Q: What does DFT (r2SCAN) give for Ca4Ga3Ni2 (C2/m)?
A: The electrons per atom (filled shells, Ni 3d) is 9.0, the band centre from the Fermi level (filled shells, Ni 3d) is -1.92 eV, the electrons per atom (filled shells, Ga 4s) is 1.5, the band centre from the Fermi level (filled shells, Ga 4s) is -6.32 eV, the electrons per atom (filled shells, Ga 4p) is 2.9 and the band centre from the Fermi level (filled shells, Ga 4p) is -2.36 eV.

Task: estimate the DFT (r2SCAN) result for In3Pt12Sn (P4/mmm).
Answer: electrons per atom (filled shells, Pt 5d) 9.0, band centre from the Fermi level (filled shells, Pt 5d) -3.15 eV, electrons per atom (filled shells, In 5s) 1.2, band centre from the Fermi level (filled shells, In 5s) -6.28 eV, electrons per atom (filled shells, In 5p) 2.0 and band centre from the Fermi level (filled shells, In 5p) -4.69 eV